First-principles data

Ga2Co5Mn (I4/mmm); r²SCAN; shear modulus of elasticity: 96.6 GPa; Young's modulus E: 248 GPa; transverse contraction ratio: 0.28; ρ: 8.74 g/cm3; bulk modulus (K): 190 GPa; A_U: 0.73
Y4SnTe4 (C2/m), holes; r²SCAN + spin-orbit coupling (remark: The undoped crystal's own electrons and holes change the coefficient by 10 μV/K or more up to 10²⁰ per cm³ at 300 K, up to 10²⁰ at 600 K and up to 10²⁰ at 900 K, and the second set's often at heavier doping and lower temperature too. Those values, of which some even have their sign reversed, hang on the overlap, and on giving electrons and holes the same relaxation time. r2SCAN can close a real gap. HSE06 gives these bands no gap); Seebeck coefficient (1e+18 cm⁻³ doping, 900 K): -51 uV/K; Seebeck coefficient (1e+19 cm⁻³ doping, 900 K): -50 uV/K; Seebeck coefficient (1e+20 cm⁻³ doping, 900 K): -30 uV/K; Seebeck coefficient (1e+21 cm⁻³ doping, 900 K): 46 uV/K